compound & space group & case & theory & remark & result \\
\hline
Mn$_3$Pd$_4$Ag & Pmmm & - & r²SCAN & - & avg. Bader charge (Mn) 0.84 e; avg. Bader charge (Pd) -0.61 e; avg. Bader charge (Ag) -0.09 e \\
Fr$_2$LiBr$_3$ & Cmcm & - & HSE & - & computed VBM–CBM gap 5.25 eV \\
SrRh$_2$B$_2$ & Fddd & - & GGA-PBEsol & - & dimensionless electron–phonon coupling λ$_{el}$-ph 0.201; mean free path l$_e$ of conduction electrons at 300 K 11.17 nm \\
Tl$_2$CoCl$_4$ & P2$_1$/m & - & r²SCAN+U+rVV10 & - & Weiss constant θ -5.9 K \\
HfTaMoO$_6$ & P4$_2$nm & start: r²SCAN & DFT (r²SCAN) & - & E$_g$ (r2SCAN starting point of G0W0) 1.59 eV \\
MoNi$_2$ & P6/mmm & - & BLYP & - & density of states N(E) averaged over approximately E$_F$ ± 0.2 eV 0.862 states/eV per atom; mean carrier speed at the Fermi energy 4.132 10⁵ m/s \\
NbCoIrAl & F$\bar{4}$3m & - & r²SCAN & - & heat of formation -0.68 eV atom⁻¹ \\
Fm-3m LiCl(100) on I41/a CaMoO4(001) & - & - & r²SCAN+rVV10 & - & ideal work of separation 0.738 J/m²; minimum atom–atom distance between film and substrate 1.97 Å; interface dipole potential 0.0213 eV \\
Ca$_2$Zn$_{15}$Ga$_2$ & R$\bar{3}$m & - & r²SCAN & - & imaginary part of the interband dielectric function at 3 eV 15; imaginary part of the interband dielectric function at 5 eV 3.6 \\
YTiIrO$_6$ & C2/c & - & r²SCAN shifted to the HSE06 gap & - & computed blueshift of the absorption onset from the bandgap 0.12 eV; photon energy at which the direct absorption coefficient reaches 10 μm⁻¹ 1.72 eV; photovoltaic efficiency limit of a 0.5 μm film from direct optical transitions 25.3 % \\
Mg2Rh5ZnP2 & P4/mbm & - & r²SCAN & - & color coordinate L* 78; a* 0.00; b* value 5; CIE 1976 a,b chroma 5 \\
Cu2Ni3S4 & P-3m1 & - & r²SCAN+rVV10 & - & theoretical density 5.69 g/cc; decomposition energy (negative if stable) 72 meV/atom; cohesive energy 4.26 eV atom⁻¹ \\
La$_2$OS$_2$ & Cmc2$_1$ & - & SevenNet-l3i5 (machine-learned potential) & - & G$_{VRH}$ 28.87 GPa; VRH Young's modulus 76.24 GPa; Poisson's ratio (Voigt–Reuss–Hill average) 0.321; speed of sound (longitudinal, polycrystalline) 4.612 km/s; isotropic aggregate V$_S$ 2.370 km/s; Debye temperature derived from elastic moduli 277.3 K \\
non-crystalline C$_{0.95}$H$_{0.05}$ (density 3.186 g/cm³) & - & - & r²SCAN+rVV10 & a learned potential made the glass; the glass is under strong stress; this method failed its lab check; its conductivities tend to be low & Allen-Feldman thermal conductivity at 600 K 3.79 W m⁻¹ K⁻¹ \\
KMgP3O9 & P-6c2 & C on O's site, site 12l at 0.07 0.41 0.12, in the growth that favours it most & r²SCAN with HSE06 band edges & - & defect formation energy of the +1 charge state for E$_F$ at the valence band edge 2.62 eV; defect formation energy of the 0 charge state for E$_F$ at the valence band edge 5.12 eV; defect formation energy of the -1 charge state for E$_F$ at the valence band edge 8.29 eV \\
Ga$_2$GeSe & I$\bar{4}$2d & - & HSE & - & computed VBM–CBM gap 1.10 eV \\
Sn$_{15}$Os$_3$O$_{14}$ & Cm & - & r²SCAN & - & n(O 2p) per atom summed over filled states 5.0; VBM-referenced center of mass of the occupied O 2p partial DOS -4.08 eV \\
NaCuTiS$_3$ & Pnma & - & r²SCAN & - & theoretical density 3.47 g/cc; decomposition energy (negative if stable) -22 meV/atom; cohesive energy 4.33 eV atom⁻¹ \\
BaCa$_3$Pd & Pm$\bar{3}$m & - & DFT-LDA & - & G$_{VRH}$ 12.16 GPa; VRH Young's modulus 31.86 GPa; elastic constant C$_{11}$ 50.86 GPa; elastic constant C$_{12}$ 16.46 GPa; elastic constant C$_{44}$ 9.61 GPa; Poisson's ratio (Voigt–Reuss–Hill average) 0.310 \\
ordered Mg$_{0.75}$Zn$_{0.25}$O & Cm & - & r²SCAN, of the electrons alone, at long wavelengths & - & n$_{max}$ − n$_{min}$ 0.023; RI 1.759 \\
Zr3In2Al & P4/mmm & - & GGA-PBEsol & - & basal-plane ρλ 8.961 10⁻¹⁶ Ω m²; ρ × λ parallel to the c axis 30.41 10⁻¹⁶ Ω m²; Poisson's ratio (Voigt–Reuss–Hill average) 0.286; speed of sound (longitudinal, polycrystalline) 4.948 km/s; isotropic aggregate V$_S$ 2.707 km/s; Debye temperature derived from elastic moduli 328.7 K \\
germanium(111) (Fd$\bar{3}$m) covered by ditungsten carbide (101) (Pbcn) & - & - & r²SCAN+rVV10 & - & minimum atom–atom distance between film and substrate 2.50 Å; interface dipole potential -0.37 eV \\
Sc2N & P63mc & - & HSEsol & - & computed VBM–CBM gap 0.00 eV \\
Zr2FeGe2 & C2/m & - & r²SCAN & - & bulk modulus B$_0$ 137 GPa \\
Tb$_2$Pd$_2$Pb & P4/mbm & - & r²SCAN & - & imaginary part of the interband dielectric function at 3 eV 15; imaginary part of the interband dielectric function at 5 eV 6.5 \\
AgInTe$_2$ & I$\bar{4}$2d & - & r²SCAN+rVV10 & - & C$_{11}$ 55.6 GPa; C$_{12}$ 38.8 GPa; C$_{13}$ 39.4 GPa; C$_{33}$ 54.8 GPa; C$_{44}$ 19.3 GPa; C$_{66}$ 19.4 GPa \\
bridgmanite (MgSiO3) & Pnma & Mn on Mg's site & HSE & - & (+/2+) level relative to the valence band maximum 1.03 eV; (+/2+) level's depth below the conduction band minimum 6.91 eV; (0/+) level relative to the valence band maximum 2.25 eV; (0/+) level's depth below the conduction band minimum 5.68 eV \\
NaAl(CN$_2$)$_2$ & Pbcn & - & HSE & - & computed VBM–CBM gap 4.95 eV \\
V$_5$W$_2$Cr$_2$ & P$\bar{1}$ & - & r²SCAN & - & ρ × λ (worst axis) 14.4 ×10⁻¹⁶ Ω m² \\
NiGaAlO$_4$ & Imma & temp. 600 K & r²SCAN+U & - & median mean free path Λ of thermal energy carriers 61 nm; κ-weighted median phonon speed 4.4 km/s; median relaxation time τ of the heat carriers 13 ps \\
BaMg$_2$Sb$_2$ & P$\bar{3}$m1 & - & r²SCAN & without LO-TO splitting & highest Γ-point phonon frequency 244 cm⁻¹ \\
famatinite-type Cu$_3$AsSe$_4$ & - & - & r²SCAN & - & average linear thermal expansion coefficient at 300 K 11.5 10⁻⁶/K; linear thermal expansivity α averaged over the range 300–1000 K 12.4 10⁻⁶/K; α$_L$ (full QHA, 300 K) 12.3 10⁻⁶/K; thermal expansivity due to electrons 0.4 10⁻⁶/K; mode-averaged Grüneisen parameter ⟨γ⟩ at T = 300 K 1.23; thermal pressure coefficient γ$_V$ at 300 K 2.3 MPa/K \\